We ran r²SCAN on Sr3Ta2O7 (I4/mmm) and found that its N(E<sub>F</sub>) is 0.20 per eV per atom. We ran r²SCAN on Co<sub>5</sub>Ir (P-62m, no. 189) and found that its N(E<sub>F</sub>) is 0.74 per eV per atom. We ran r²SCAN on ScRhAu<sub>2</sub> (I-4m2, no. 119) and found that its N(E<sub>F</sub>) is 0.41 per eV per atom. When Zr5Pb3O (P63/mcm) is calculated with r²SCAN, the N(E<sub>F</sub>) is 0.60 per eV per atom. We ran r²SCAN on YHfAs2 (R-3m) and found that its N(E<sub>F</sub>) is 0.38 per eV per atom. We ran r²SCAN on SrIn<sub>5</sub> (P6/mmm, no. 191) and found that its N(E<sub>F</sub>) is 0.47 per eV per atom. When Au<sub>3</sub>Sn<sub>2</sub>Sb (C2/c, no. 15) is calculated with r²SCAN, the N(E<sub>F</sub>) is 0.39 per eV per atom. When PaPt<sub>6</sub>In (P4/mmm, no. 123) is calculated with r²SCAN, the N(E<sub>F</sub>) is 0.052 per eV per atom. When La<sub>5</sub>Bi<sub>4</sub>Se (Immm, no. 71) is calculated with r²SCAN+rVV10, the N(E<sub>F</sub>) is 0.30 per eV per atom. When HfZr<sub>2</sub>NiPd<sub>3</sub>As<sub>4</sub> (Pm, no. 6) is calculated with r²SCAN, the N(E<sub>F</sub>) is 0.13 per eV per atom. When hexagonal DyIn₄Pt₄ (No. 194) is calculated with r²SCAN, the N(E<sub>F</sub>) is 0.36 per eV per atom. We ran r²SCAN on CeZn5 (P6/mmm) and found that its N(E<sub>F</sub>) is 0.40 per eV per atom. When Zn<sub>4</sub>Ga<sub>5</sub>Al<sub>2</sub> (Immm, no. 71) is calculated with r²SCAN, the N(E<sub>F</sub>) is 0.30 per eV per atom. When La<sub>3</sub>Pt<sub>2</sub>P<sub>4</sub> (C2/m, no. 12) is calculated with r²SCAN, the N(E<sub>F</sub>) is 0.41 per eV per atom. When La2Pt6GaSi (Pmmn) is calculated with r²SCAN, the N(E<sub>F</sub>) is 0.46 per eV per atom. When Nb<sub>3</sub>PdAu (I4mm, no. 107) is calculated with r²SCAN, the N(E<sub>F</sub>) is 0.52 per eV per atom.